tetragonal Al<sub>3</sub>BN<sub>2</sub>P<sub>2</sub> (space group P-4m2, #115), +2.4% uniaxial strain along [001] / DFT (PBEsol) / elastic stiffness constant C<sub>44</sub> 119.8 GPa / energy relative to the unstrained structure 3.227 meV per atom / uniaxial stress (tension positive) 3.493 GPa / Hill-averaged Poisson ratio 0.239 / polycrystalline longitudinal sound velocity 9.616 km s⁻¹ / transverse elastic wave velocity in the polycrystal 5.628 km s⁻¹
hexagonal close-packed Mg / PW91 / average v<sub>F</sub> 10.40 10⁵ m/s / direction-averaged Drude plasma frequency 7.701 eV / Drude plasma frequency for light polarized in the basal plane 7.446 eV / ħω_p,c 8.188 eV / (ρλ)_avg over directions 9.623 10⁻¹⁶ Ω m² / bulk resistivity × MFP, basal plane 10.05 10⁻¹⁶ Ω m²